Simulation summary

tetragonal La2N6SrTa2 (I4/mmm)
functional: HSEsol
net magnetic moment μ: 0.0 μB per atom

Ba2Pd6ZnSn (C2/m)
functional: r2SCAN meta-GGA
real part of the relative permittivity at 633 nm: 2.1
imaginary part of the relative permittivity at 633 nm: 19

tetragonal Ce4NaS5 (I4/m)
functional: r2SCAN meta-GGA
d_NN(Ce–S): 2.89 angstrom
d_NN(Na–S): 2.90 angstrom

La4CoBi2 (P21/m)
functional: BEEF-vdW
atomic volume: 32 Å3/atom

rhombohedral AlAsGaP (R3m), 600 K
functional: r2SCAN meta-GGA
phonon frequency below which 50% of the heat is carried: 66 cm⁻¹
phonon frequency below which 90% of the heat is carried: 128 cm⁻¹

orthorhombic Ir2PtZn4 (Cmmm)
functional: r2SCAN meta-GGA
G: 68.1 GPa
Young's modulus E: 181 GPa
Poisson's coefficient ν: 0.33
volumetric mass density: 13.3 g/cc
B: 179 GPa
universal anisotropy index A^U: 0.73

V3CP (Cmcm), dilute Si solute
functional: r2SCAN meta-GGA
remark: it replaces P
enthalpy of solution at saturation: 0.15 eV
relaxation volume ΔV_rel: 1.5 Å³ per solute atom

orthorhombic BiMgO3 (Pnma), hole transport
functional: r2SCAN + SOC
remark: The undoped crystal's own electrons and holes change the coefficient by 10 μV/K or more up to 10²¹ per cm³ at 300 K, up to 10²¹ at 600 K and up to 10²¹ at 900 K, and the second set's often at heavier doping and lower temperature too. Those values hang on the overlap, and on giving electrons and holes the same relaxation time. r2SCAN can close a real gap. HSE06 gives these bands no gap
peak τ-scaled power factor σS²/τ at 300 K: 6.1 ×10¹⁰ W/(m K² s)
peak τ-scaled power factor σS²/τ at 600 K: 1.9 ×10¹⁰ W/(m K² s)
peak τ-scaled power factor σS²/τ at 900 K: 0.45 ×10¹⁰ W/(m K² s)